Simulation summary

PBEsol+DMFT predicts that InTi4NiSe8 (F-43m) has an electronic specific-heat coefficient γ of 58.18 mJ/(mol K²). PBEsol+DMFT predicts that NiCo3Ru (Cmcm) has an electronic specific-heat coefficient γ of 53.75 mJ/(mol K²).